DFT results

* YScIn in No. 107: DFT (r2SCAN) first-neighbor distance r(Sc–In) 3.05 Å, first-neighbor distance r(Y–In) 3.28 Å
* MgZrPtGa in F-43m: DFT (r2SCAN) first-neighbor distance r(Mg–Pt) 2.84 Å, first-neighbor distance r(Zr–Ga) 2.84 Å, first-neighbor distance r(Zr–Pt) 2.84 Å
* C₁₄H₁₂InN₅O₈ in No. 41: r2SCAN+rVV10 first-neighbor distance r(N–H) 1.03 Å, first-neighbor distance r(C–H) 1.08 Å, first-neighbor distance r(C–O) 1.23 Å, minimum N–N interatomic distance 1.31 Å, first-neighbor distance r(C–N) 1.33 Å, first-neighbor distance r(In–O) 2.12 Å
* Na2La2Ti3O10 in I4/mmm: DFT (r2SCAN) first-neighbor distance r(Ti–O) 1.73 Å, first-neighbor distance r(Na–O) 2.27 Å, first-neighbor distance r(La–O) 2.55 Å
* Pt₄CuZnAl₂ in No. 166: DFT (r2SCAN) first-neighbor distance r(Pt–Al) 2.61 Å, first-neighbor distance r(Pt–Zn) 2.61 Å, first-neighbor distance r(Pt–Cu) 2.64 Å
* LaRh₂AsP in No. 129: DFT (r2SCAN) first-neighbor distance r(Rh–P) 2.36 Å, first-neighbor distance r(Rh–As) 2.48 Å, first-neighbor distance r(La–Rh) 3.24 Å
* In₃Se in No. 74: r2SCAN+rVV10 first-neighbor distance r(In–Se) 2.84 Å
* Ag₃AsS₃ (silver orthothioarsenite) in No. 161: DFT (r2SCAN) first-neighbor distance r(As–S) 2.28 Å, first-neighbor distance r(Ag–S) 2.44 Å
* La(CN₂)F in No. 11: DFT (r2SCAN) first-neighbor distance r(C–N) 1.23 Å, first-neighbor distance r(La–F) 2.42 Å
* AuAlSe₂ in No. 11: r2SCAN+rVV10 first-neighbor distance r(Al–Se) 2.34 Å, first-neighbor distance r(Au–Se) 2.54 Å
* TlReF₆ in No. 166: DFT (r2SCAN) first-neighbor distance r(Re–F) 1.89 Å, first-neighbor distance r(Tl–F) 3.11 Å
* CaTmCuSe₃ in No. 63: DFT (r2SCAN) first-neighbor distance r(Cu–Se) 2.43 Å, first-neighbor distance r(Tm–Se) 2.81 Å, first-neighbor distance r(Ca–Se) 2.99 Å
* CrV₅O₁₂ in No. 5: r2SCAN+U first-neighbor distance r(V–O) 1.68 Å, first-neighbor distance r(Cr–O) 1.97 Å
* C₂H₈Cl₅Hg₂N in No. 14: r2SCAN+rVV10 first-neighbor distance r(N–H) 1.03 Å, first-neighbor distance r(H–C) 1.08 Å, first-neighbor distance r(H–Cl) 2.21 Å, first-neighbor distance r(Hg–Cl) 2.39 Å
* NaRuOBr₄ in No. 12: r2SCAN+rVV10 first-neighbor distance r(Ru–O) 1.82 Å, first-neighbor distance r(Ru–Br) 2.50 Å, first-neighbor distance r(Na–Br) 3.05 Å
* Sc₄AgAu₃ in No. 166: DFT (r2SCAN) first-neighbor distance r(Sc–Au) 2.86 Å, first-neighbor distance r(Sc–Ag) 2.95 Å
* Fr₂Ga₂As₂Se in No. 12: r2SCAN+rVV10 first-neighbor distance r(Ga–Se) 2.46 Å, first-neighbor distance r(Ga–As) 2.51 Å, first-neighbor distance r(Fr–Se) 3.50 Å
* Cs3TlCd2Br8 in P-3m1: r2SCAN+rVV10 first-neighbor distance r(Cd–Br) 2.52 Å, first-neighbor distance r(Tl–Br) 3.11 Å, first-neighbor distance r(Cs–Br) 3.43 Å
* Y₃Ni₂Si₃ in No. 63: DFT (r2SCAN) first-neighbor distance r(Ni–Si) 2.37 Å, first-neighbor distance r(Y–Si) 2.88 Å
* NaV₂O₄ in No. 59: r2SCAN+U first-neighbor distance r(V–O) 1.82 Å, first-neighbor distance r(Na–O) 2.37 Å
* Pd₁₃Te₃ in No. 227: DFT (r2SCAN) first-neighbor distance r(Pd–Te) 2.54 Å
* NaTi₂V₃O₁₂ in No. 167: DFT (r2SCAN) first-neighbor distance r(V–O) 1.70 Å, first-neighbor distance r(Ti–O) 1.93 Å, first-neighbor distance r(Na–O) 2.45 Å
* Ag₃RuCl₂F₆ in No. 12: DFT (r2SCAN) first-neighbor distance r(Ru–F) 1.88 Å, first-neighbor distance r(Ag–Cl) 2.46 Å
* Cs₃AsTe₃ in No. 12: r2SCAN+rVV10 first-neighbor distance r(As–Te) 2.61 Å, first-neighbor distance r(Cs–Te) 3.63 Å